Computed values

Q: What does r2SCAN with the coupling to phonons give for thulium platinum antimonide (TmPt7Sb2) in I4/mmm?
A: The γ (r2SCAN) is 7.52 mJ/(mol K²).